DFT results

compound & space group & system & theory & remark & result \\
\hline
RbKWS$_4$ & P2$_1$/m & - & r2SCAN+rVV10 shifted to the HSE06 gap & - & long-wavelength refractive index 2.21; optical dielectric constant 4.89; refractive index at 589 nm 2.40; static electronic birefringence 0.052; birefringence (λ = 589 nm) 0.089; Abbe number 7.0 \\
HoPtIn & P$\bar{6}$2m & - & r2SCAN meta-GGA & - & V$_{zz}$ at the In nucleus 3.86 ×10²¹ V/m²; EFG asymmetry (In) 0.84; In quadrupolar coupling constant C$_Q$ (absolute value) 72.1 MHz; highest ν$_{NQR}$(In) 11.3 MHz \\
Pt$_5$Cu$_5$B$_2$ & F$\bar{4}$3m & - & r2SCAN meta-GGA & metallic, and in good metals electrons carry most of the heat & bulk/shear modulus ratio 4.38; longitudinal wave velocity 4.43 km s⁻¹; transverse elastic wave velocity v$_t$ 1.86 km s⁻¹; v$_m$ 2.10 km s⁻¹; Θ$_D$ 270 K; minimum phonon thermal conductivity 0.85 W/m·K \\
YGaTe$_3$ & Ama2 & - & r2SCAN+rVV10 shifted to the HSE06 gap & - & long-wavelength refractive index 2.83; optical dielectric constant 8.03; refractive index at 589 nm 3.34; static electronic birefringence 0.188; birefringence (λ = 589 nm) 0.444; energy at which direct absorption first reaches 1 per micrometre 1.75 eV \\
double perovskite Ba$_2$ScTaO$_6$ & - & electrons & HSE06+SOC & - & Seebeck coefficient S at T = 600 K and doping concentration 1e+18 cm⁻³ -646 μV/K; Seebeck coefficient S at T = 600 K and doping concentration 1e+19 cm⁻³ -449 μV/K; Seebeck coefficient S at T = 600 K and doping concentration 1e+20 cm⁻³ -260 μV/K; Seebeck coefficient S at T = 600 K and doping concentration 1e+21 cm⁻³ -114 μV/K \\
AuSbAs & P3m1 & - & rev-vdW-DF2 & without LO-TO splitting & ω$_{max}$(Γ) 131 cm-1 \\
alpha-Y$_2$NCl$_3$ & - & - & r2SCAN shifted to the HSE06 gap & - & energy at which direct absorption first reaches 1 per micrometre 4.98 eV; calculated E$_{onset}$ − E$_g$ 0.13 eV; energy at which direct absorption first reaches 10 per micrometre 5.18 eV; direct optical absorption coefficient α at λ = 589 nm 0.00 per μm; theoretical maximum power conversion efficiency of a 0.5 μm thick solar cell from direct absorption 0.0 % \\
MgSb$_2$Te$_4$ & R$\bar{3}$m & - & HSE06 hybrid DFT & - & calculated min. direct gap 0.77 eV \\
Ba$_2$LaTaO$_6$ & R$\bar{3}$ & - & r2SCAN+D3(BJ)-ATM & - & volume 16.1 Å3/atom \\
La$_2$InSn$_5$ & Pbam & - & r2SCAN meta-GGA & - & nearest-neighbour bond length d(In–Sn) 3.35 Å; nearest-neighbour bond length d(La–Sn) 3.37 Å \\
La3Ga4Sn2 & C2/m & - & GGA-PBEsol & - & calculated bandgap 0.00 eV \\
MnF$_2$ & Fm$\bar{3}$m & - & r2SCAN+U & - & mean Mn spin moment together with the spin it induces in its surroundings 5 μ_B \\